Calculated properties

Hg2PoTe (P4/mmm), +1% uniaxial strain parallel to [110] | HSE12 | DOS within ~0.2 eV of EF: 0.440 states/eV per atom | Fermi velocity averaged over the Fermi surface: 8.102 10⁵ m/s | elastic strain energy: 0.685 meV per atom | axial stress under uniaxial loading (tensile positive): 0.823 GPa
Zr2GeC (P6_3/mmc), in the unit cell of Zr2PbC | WC | DOS within ~0.2 eV of EF: 0.455 states/eV per atom
Ta-Ru compound Ta5Ru, (010)-oriented film, thickness ≈ 14 Å, indexed as {110} in the underlying cubic cell, Hf substituted for the outermost Ta | r2SCAN | DOS within ~0.2 eV of EF: 1.211 states/eV per atom
ruthenium germanide (Ru3Ge) (Fm-3m) | LDA | DOS within ~0.2 eV of EF: 1.561 states/eV per atom | Fermi velocity averaged over the Fermi surface: 2.106 10⁵ m/s | spin polarization near EF: 7.28 % | largest atomic spin magnetic moment: 0.638 μB
palladium selenide (Pd3Se4) (C2/m), -1% uniaxial strain parallel to [100] | PBEsol | DOS within ~0.2 eV of EF: 0.446 states/eV per atom | elastic strain energy: 0.428 meV per atom | axial stress under uniaxial loading (tensile positive): -0.671 GPa
iron gallium germanide (Fe6GaGe2) (P-62m) | LDA | DOS within ~0.2 eV of EF: 0.998 states/eV per atom | spin polarization near EF: -23.82 % | largest atomic spin magnetic moment: 1.878 μB
calcium lanthanum selenide (Ca4LaSe5), (001)-oriented film, ~15 Å slab cut parallel to the {100} planes of the cubic parent structure | HSE06 | DOS within ~0.2 eV of EF: 0.129 states/eV per atom
niobium(II) sulfide (P-6m2), under biaxial strain of +1.5% in the (0001) plane | HSE06 | DOS within ~0.2 eV of EF: 0.532 states/eV per atom | Fermi velocity averaged over the Fermi surface: 6.550 10⁵ m/s | elastic strain energy: 7.492 meV per atom | direction-averaged in-plane stress σip (positive for tension): 5.080 GPa
Zr3TaCN3 (P4mm) | vdW-DF3-opt2 | DOS within ~0.2 eV of EF: 0.327 states/eV per atom
Sc-Zr-Ga compound Sc2ZrGa2, (101)-oriented film, ~12 Å thick, indexed on the ordered crystal's axes | r2SCAN | DOS within ~0.2 eV of EF: 1.011 states/eV per atom
Fe-Pd-Cu compound FePd2Cu (P4/mmm), +1.5% uniaxial strain parallel to [001] | HSE06 (remark: doubtful: the cells may be in different spin or electronic states, so their differences needn't come from the stated change) | DOS within ~0.2 eV of EF: 0.276 states/eV per atom | spin polarization near EF: -25.63 % | largest atomic spin magnetic moment: 3.550 μB | axial stress under uniaxial loading (tensile positive): 0.463 GPa
In2Se (P-3m1) | PBEsol | DOS within ~0.2 eV of EF: 0.311 states/eV per atom | Fermi velocity averaged over the Fermi surface: 9.125 10⁵ m/s
ruthenium rhodium gallium germanide (RuRhGaGe) (F-43m) | AM05 | DOS within ~0.2 eV of EF: 0.268 states/eV per atom | Fermi velocity averaged over the Fermi surface: 3.877 10⁵ m/s | Drude ħω_p (rms average over x, y and z): 3.901 eV | product of resistivity and electron mean free path, averaged over directions: 21.91 10⁻¹⁶ Ω m²
Ti-Cr compound Ti4Cr (I4/m), under biaxial strain of -1.5% in the (001) plane | HSE06 | DOS within ~0.2 eV of EF: 0.807 states/eV per atom | elastic strain energy: 5.810 meV per atom | direction-averaged in-plane stress σip (positive for tension): -3.710 GPa
lanthanum ruthenium germanide (LaRu2Ge2) (I4/mmm) | WC | DOS within ~0.2 eV of EF: 0.448 states/eV per atom
Ag4HClBr2 (P2/m) | SOGGA | DOS within ~0.2 eV of EF: 0.028 states/eV per atom
zirconium indium carbide (Zr2InC) (R3m) | r2SCAN | DOS within ~0.2 eV of EF: 0.255 states/eV per atom | Fermi velocity averaged over the Fermi surface: 5.922 10⁵ m/s | Drude ħω_p (rms average over x, y and z): 3.748 eV | unscreened plasma energy in the basal plane: 4.466 eV | Drude ħω_p (c-axis component): 1.500 eV | product of resistivity and electron mean free path, averaged over directions: 23.17 10⁻¹⁶ Ω m²
WMoNi2 (P4/mmm), on the lattice of WMoRu2 | HSE12s | DOS within ~0.2 eV of EF: 0.659 states/eV per atom | Fermi velocity averaged over the Fermi surface: 5.641 10⁵ m/s
Hf4SeS (P-6m2) | r2SCAN | DOS within ~0.2 eV of EF: 0.409 states/eV per atom | Drude ħω_p (rms average over x, y and z): 2.478 eV | unscreened plasma energy in the basal plane: 2.720 eV | Drude ħω_p (c-axis component): 1.904 eV | product of resistivity and electron mean free path, averaged over directions: 29.10 10⁻¹⁶ Ω m² | in-plane ρλ product: 24.84 10⁻¹⁶ Ω m²
Mn6PtAl (Pm-3) | PBEsol | DOS within ~0.2 eV of EF: 1.386 states/eV per atom | spin polarization near EF: 39.86 % | Voigt–Reuss–Hill shear modulus: 82.34 GPa | polycrystalline Young's modulus (Hill): 223.2 GPa | elastic tensor component C11: 447.1 GPa | elastic tensor component C12: 162.2 GPa
Pt-Ni compound Pt5Ni (Cmmm) | LAK | DOS within ~0.2 eV of EF: 1.057 states/eV per atom | spin polarization near EF: -34.42 % | largest atomic spin magnetic moment: 1.196 μB
Al-Ti-Rh compound Al3TiRh4 (P4/mmm) | r2SCAN+D3(BJ)-ATM | DOS within ~0.2 eV of EF: 0.493 states/eV per atom
Ru-Ga-Al compound RuGa2Al6 (P-62m) | TM | DOS within ~0.2 eV of EF: 0.272 states/eV per atom
zirconium titanium tantalum nitride (ZrTi2TaN4) (R3m) | PBEsol | DOS within ~0.2 eV of EF: 0.388 states/eV per atom | Voigt–Reuss–Hill shear modulus: 173.1 GPa | polycrystalline Young's modulus (Hill): 435.6 GPa | elastic tensor component C11: 510.8 GPa | elastic tensor component C12: 167.1 GPa | elastic tensor component C13: 217.3 GPa
Au2GaSn2 (Cmc21), (010) surface, 13.0 Å film | LDA | DOS within ~0.2 eV of EF: 0.329 states/eV per atom
Hf-Ir-Cu compound HfIr2Cu (I4/mmm), in the unit cell of TaIr2Cu | PBEsol | DOS within ~0.2 eV of EF: 0.704 states/eV per atom | Fermi velocity averaged over the Fermi surface: 4.084 10⁵ m/s | Drude ħω_p (rms average over x, y and z): 5.296 eV | unscreened plasma energy in the basal plane: 5.557 eV | Drude ħω_p (c-axis component): 4.733 eV | product of resistivity and electron mean free path, averaged over directions: 9.720 10⁻¹⁶ Ω m²
Mo-Au compound MoAu7 (P-6m2) | PBEsol+SOC | DOS within ~0.2 eV of EF: 0.674 states/eV per atom
Ta-Ru compound TaRu5 (P-62m) | AM05 | DOS within ~0.2 eV of EF: 1.060 states/eV per atom
Ti2InC (P63/mmc), +1.2% biaxial strain in the (10-10) plane | PBEsol | DOS within ~0.2 eV of EF: 0.311 states/eV per atom | elastic strain energy: 4.026 meV per atom | direction-averaged in-plane stress σip (positive for tension): 3.592 GPa
GaZr4PN2 (P-6m2), (11-20) surface plane, thickness t = 5.0 Å | PBEsol | DOS within ~0.2 eV of EF: 0.423 states/eV per atom
Ni2Ti3Si3Ge (Cm), in the unit cell of Hf3Ni2Si3Ge | r2SCAN | DOS within ~0.2 eV of EF: 0.557 states/eV per atom
NbRb2Br2I4 (C2/m), +0.5% uniaxial strain parallel to [100] | vdW-DF3-opt1 | DOS within ~0.2 eV of EF: 1.098 states/eV per atom